Simulation summary

At the PBEsol level, SrMg₄SO₄ (#12) shows a unit-cell volume (Z = 2) of 257.1 Å³.
According to r2SCAN, SrRhZn intermetallic (#187) has a unit-cell volume (Z = 1) of 69.12 Å³.
According to r2SCAN, AuAl₅Si₄ (gold aluminum silicide) (#51) has a unit-cell volume of 388.4 Å³, a number of atoms in the cell of 20 and a volume per atom of 19.42 Å³.
According to r2SCAN, ScVC2 (P-6m2) has a unit-cell volume of 42.60 Å³, a number of formula units Z of 1 and a volume per atom of 10.65 Å³.
At the PBEsol level, BaSrNBr (#160) shows a unit-cell volume (hexagonal axes) of 307.1 Å³ and a number of formula units Z of 3.
At the SevenNet-0 (machine-learned potential) level, Al₃GaO₆ (aluminum gallium oxide) (#8) shows a unit-cell volume of 200.0 Å³ and a number of formula units Z of 2.
At the r²SCAN+D3(BJ) level, InGaSe₂ (indium gallium selenide) (#156) shows a unit-cell volume of 323.2 Å³ and a number of atoms in the cell of 12.
At the rev-vdW-DF2 level, P (#136) shows a unit-cell volume of 71.56 Å³ and a number of atoms in the cell of 4.
According to SevenNet-l3i5 (machine-learned potential), AgInTe₂ (silver indium telluride) (#33) has a unit-cell volume (16 atoms) of 562.2 Å³ and a volume per atom of 35.14 Å³.
According to r²SCAN+rVV10, Nb4Pt (Fmmm) has a unit-cell volume (Z = 4) of 344.7 Å³ and a volume per atom of 17.24 Å³.
At the HSE06 level, NiFe₂O₄ (nickel iron oxide) (#46) shows a unit-cell volume of 585.2 Å³ and a number of formula units Z of 8.
According to r2SCAN, Tl₂Ti₂O₇ (thallium titanium oxide) (#12) has a unit-cell volume (22 atoms) of 321.2 Å³.
At the r2SCAN level, Y2TeS (R-3m) shows a unit-cell volume (hexagonal axes) of 300.7 Å³, a number of atoms in the cell of 12 and a volume per atom of 25.06 Å³.
According to r²SCAN+rVV10, LiSn₂Se₃ (lithium tin selenide) (#12) has a unit-cell volume of 568.6 Å³ and a number of formula units Z of 4.
According to r2SCAN, InV₂O₆ (indium vanadium oxide) (#2) has a unit-cell volume of 205.7 Å³ and a number of atoms in the cell of 18.
According to BEEF-vdW, PtCdSn (F-43m) has a unit-cell volume (Z = 4) of 276.5 Å³.